## ordered Ta1.5Nb1.5Sn in Pmm2
r2SCAN meta-GGA results
volume of the conventional unit cell (8 atoms): 148.7 Å³

## Yb2V2O7 in Fd-3m
r2SCAN meta-GGA results
volume of the conventional unit cell (88 atoms): 979.4 Å³

## RaSr5Te6 in C2/m
r²SCAN+rVV10 results
volume of the conventional unit cell (Z = 2): 928.6 Å³

## WTa6 in Fmmm
DFT (PBEsol) results
volume of the conventional unit cell (28 atoms): 486.1 Å³

## ScNbBi2 in Pmma
r²SCAN+rVV10 results
volume of the conventional unit cell (Z = 2): 207.0 Å³

## BN in P-6m2
DFT-LDA results
volume of the conventional unit cell: 34.86 Å³
number of formula units Z: 2

## Lu2NiTiO6 in R3
r²SCAN+U results
volume of the conventional unit cell (hexagonal axes): 345.9 Å³
number of formula units Z: 3
volume per atom: 11.53 Å³

## CuSn in Cmcm
r2SCAN meta-GGA results
volume of the conventional unit cell: 145.7 Å³
number of atoms in the cell: 8

## MgSn3Sb3Te in Pm-3m
r²SCAN+rVV10 results
volume of the conventional unit cell: 227.7 Å³
number of atoms in the cell: 8

## CsHg2Sb3 in Cmcm
r2SCAN meta-GGA results
volume of the conventional unit cell (24 atoms): 839.5 Å³
volume per atom: 34.98 Å³

## GaSb3O6 in P21
r²SCAN+rVV10 results
volume of the conventional unit cell (Z = 2): 318.6 Å³
volume per atom: 15.93 Å³

## Pt3Au2CuSn6 in P-3m1
PET-OMat-S (machine-learned potential) results
volume of the conventional unit cell (12 atoms): 258.0 Å³

## Na2ThAs2 in P-3m1
DFT (PBEsol) results
volume of the conventional unit cell (5 atoms): 129.2 Å³

## LiTlBa2Mg4W2O8(PO4)4 in C2
r²SCAN+rVV10 results
volume of the conventional unit cell: 926.4 Å³
number of atoms in the cell: 76

## chalcopyrite cadmium tin arsenide
DFT (PBEsol) results
volume of the conventional unit cell: 448.3 Å³
number of atoms in the cell: 16

## Ir2S2BrCl in Pmm2
r²SCAN+rVV10 results
volume of the conventional unit cell: 125.2 Å³
number of formula units Z: 1

## dibarium ferrite in C2
r²SCANh results
volume of the conventional unit cell (18 atoms): 289.8 Å³
volume per atom: 16.10 Å³

## CdGa4Sb4Se in R3m
DFT-LDA results
volume of the conventional unit cell (hexagonal axes): 832.6 Å³
number of formula units Z: 3

## MgCaAuAg in F-43m
HISS results
volume of the conventional unit cell (16 atoms): 347.4 Å³
volume per atom: 21.71 Å³

## ZrTiZnIn in P4mm
PET-OMat-S (machine-learned potential) results
volume of the conventional unit cell (4 atoms): 75.64 Å³
volume per atom: 18.91 Å³

## NbP in I41md
DFT (PBEsol) results
volume of the conventional unit cell: 124.3 Å³
number of atoms in the cell: 8
volume per atom: 15.54 Å³

## Co3Ga2Zn2 in R-3m
PET-OMat-S (machine-learned potential) results
volume of the conventional unit cell (hexagonal axes): 278.3 Å³
number of atoms in the cell: 21

## zinc tungstate in P21/c
PET-OMat-S (machine-learned potential) results
volume of the conventional unit cell: 140.7 Å³
number of atoms in the cell: 12

## cubic strontium titanate in Pm-3m
DFT (PBE) results
volume of the conventional unit cell (Z = 1): 61.55 Å³